Simulation summary

Task: estimate the PBEsol result for AsB3N4 (space group P-43m).
Answer: unit-cell volume (8 atoms) 61.06 Å³

Task: estimate the r2SCAN result for Rb2PtF5 (space group P4/mmm).
Answer: unit-cell volume (8 atoms) 156.8 Å³

Task: estimate the r2SCAN+U+rVV10 result for Tl3W2Cl9 (space group P63/mmc).
Answer: unit-cell volume (28 atoms) 730.0 Å³

Task: estimate the r2SCAN result for Y3ZrP4 (space group Cmmm).
Answer: unit-cell volume (16 atoms) 345.1 Å³ and volume per atom 21.57 Å³

Q: What does r2SCAN give for orthorhombic TiNiSi (space group Pnma)?
A: The unit-cell volume is 155.3 Å³ and the number of atoms in the cell is 12.

Q: What does r2SCAN give for Tl2SrSe2 (space group R-3m)?
A: The unit-cell volume (hexagonal axes, 15 atoms) is 488.7 Å³.

Q: What does r2SCAN+rVV10 give for WZrS2Se2 (space group P3m1)?
A: The unit-cell volume (Z = 1) is 129.0 Å³.

Task: estimate the r2SCAN result for Cu2CdSnTeSe3 (space group Cm).
Answer: unit-cell volume 414.6 Å³ and number of formula units Z 2

Task: estimate the PET-OMAD-S (machine-learned potential) result for AlGeSiO6 (space group P2).
Answer: unit-cell volume (Z = 1) 144.1 Å³ and volume per atom 16.01 Å³

Q: What does r2SCAN+rVV10 give for RbCaCdBr5 (space group C2/c)?
A: The unit-cell volume (32 atoms) is 1138 Å³.

Task: estimate the r2SCAN result for Remeika phase Ca3Rh4Sn13.
Answer: unit-cell volume 926.8 Å³, number of formula units Z 2 and volume per atom 23.17 Å³

Task: estimate the rVV10 result for MoW3S12 (space group P4).
Answer: unit-cell volume 397.0 Å³ and number of formula units Z 1